- LaLi2LuPd2Sn2 (space group P-4m2): r²SCAN volume 19.7 Å³/atom